Simulation summary

At the DFT-r2SCAN level, hexagonal LaPdCu (101̄0) in No. 187 (Cu-terminated, with La beneath and, on the other side, Pd-terminated, with La beneath) shows a mean surface excess energy per unit area of 1.31 J m⁻² and a mean surface stress (fxx + fyy)/2 (tension positive) of 1.4 N/m.
At the DFT-r2SCAN level, orthorhombic HfZr₂N (0 0 1) in No. 36 (N-terminated, with HfZr beneath and, on the other side, Zr-terminated, with HfZr beneath) shows a mean surface excess energy per unit area of 2.23 J m⁻² and a mean surface stress (fxx + fyy)/2 (tension positive) of 1.0 N/m.